Calculated properties

DFT-r2SCAN predicts that Hf2ZnB2 (space group Cmmm) has a total magnetic moment of 0.00 μB/formula unit.
DFT (LDA) gives MgSm₃Y₂ (space group P4/mmm) (remark: another spin order may be lower) a total magnetic moment of 18.90 μB/formula unit.